In (101)/Sn-ended orthorhombic perovskite-structured SrSnO₃ (010) interface by r2SCAN+rVV10 with HSE06 band edges → n-type barrier height 0.46 eV
cubic CdS (F4̄3m), cadmium antisite on the sulfur site, in the growth that favours it most by r2SCAN with HSE06 band edges → midgap formation energy 1.14 eV
Sr₂BiSbO₄BrCl (Pm), at 8 GPa by r2SCAN → volume 19.2 Å³/atom
HfPt₆Si₄ (P6̄m2) by mBEEF → density of electronic states g(E) within roughly 0.4 eV on either side of the Fermi level 0.296 states/eV per atom
Ra₂CuWO₆ (I4/mmm) by r2SCAN → ab-plane hole mass 2.5 m0, c-axis hole mass mh,c 2.9 m0
Ba₂CdAl₇ (P4̄m2) by r2SCAN → mean Bader charge on barium atoms 1.15 e, mean Bader charge on cadmium atoms -0.72 e, mean Bader charge on aluminum atoms -0.23 e
LaNiCu (Pmma) by r2SCAN → Vzz at the La nucleus -3.46 ×10²¹ V/m², (Vxx − Vyy)/Vzz at the La site 0.01, size of the La NMR quadrupolar coupling CQ 17.2 MHz, highest NQR transition frequency for La 3.69 MHz, Vzz at the Ni nucleus 3.21 ×10²¹ V/m², (Vxx − Vyy)/Vzz at the Ni site 0.00
ordered Na₂.₅Li₀.₅AlF₆ (R3) by r2SCAN → max. k_t² 18.7 %, piezoelectric charge coefficient d33 along the direction of its maximum 26.3 pC/N, e33,max 1.43 C/m2, maximum effective transverse piezoelectric coefficient e31,f 0.77 C/m2, g33,max 163.1 mV m/N, maximum energy harvesting figure of merit e31,f²/ε 3.9 GPa